Calculated properties

Within DFT (PBEsol), Cd4MgSe2Te3 in Imm2 is found to have a G_VRH of 13.81 GPa, an E_VRH of 37.49 GPa, a Poisson's ratio (Hill) of 0.358, a polycrystalline longitudinal elastic wave velocity vl of 3.412 km s⁻¹ and a transverse wave speed cT in a polycrystalline solid of 1.606 km s⁻¹.
Within r²SCAN with HSE06 band edges, a Ta atom occupying a Mo lattice site (TaMo) in triclinic Ag2Mo2O7 (site 2i at 0.24 0.73 0.04) is found to have an unpaired-spin count for q = 0 of 1 and an unpaired-spin count for q = -1 of 0.00.
Hole carriers in CdAlSbTe in R3m was studied in HSE06 with spin–orbit coupling, where its maximum power factor per unit relaxation time (PF/τ) at 300 K equals 4.9 ×10¹⁰ W/(m K² s), its maximum power factor per unit relaxation time (PF/τ) at 600 K equals 16 ×10¹⁰ W/(m K² s) and its maximum power factor per unit relaxation time (PF/τ) at 900 K equals 29 ×10¹⁰ W/(m K² s).
Within hybrid DFT (HSE06), K3Y3MnS8 in R-3m is found to have a theoretical electronic band gap of 1.27 eV.
VFeIrPt in Pmmm was studied in DFT (r2SCAN), where its L* equals 84, its CIELAB red-green coordinate a* equals 0.00, its b* coordinate in CIELAB colour space equals -1 and its metric chroma C*ab equals 1.
Within DFT (r2SCAN), Ba3Np2N6 in I4/mmm is found to have a minimum neptunium–nitrogen bond distance d_min of 1.98 Å and a minimum barium–nitrogen bond distance d_min of 2.82 Å.
LaYMnRh2 in Imm2 was studied in PBEsol+DMFT, where its largest paramagnetic-state d-shell local moment at long times equals 3.837 μB and its largest instantaneous d-shell moment m_inst equals 3.945 μB.
Within r²SCAN+U+rVV10, Ag2MnAuCl6 in P1 is found to have an atomic volume of 23.4 Å3/atom.